C13H13Cl2CuN3OS (space group #2) by r2SCAN+rVV10 → mean Bader effective charge QB of N -1.33 e, mean Bader effective charge QB of H 0.14 e, mean Bader effective charge QB of Cu 1.09 e, mean Bader effective charge QB of C 0.27 e, mean Bader effective charge QB of O -1.23 e, mean Bader effective charge QB of S 0.04 e
PdCd2K3F9 (space group #164) by r2SCAN → mean Bader effective charge QB of K 0.92 e, mean Bader effective charge QB of Cd 1.50 e, mean Bader effective charge QB of Pd 1.30 e, mean Bader effective charge QB of F -0.78 e